Computed values

* junction between La0.5Bi0.5Al0.5Sc0.5O3 and strontium titanate grown on La0.5Bi0.5Al0.5Sc0.5O3(001): a dielectric-dependent hybrid+SOC band offset VBM(La0.5Bi0.5Al0.5Sc0.5O3) − VBM(SrTiO3) 0.468 eV, calculated energy gap of La0.5Bi0.5Al0.5Sc0.5O3 3.711 eV, calculated energy gap of SrTiO3 3.442 eV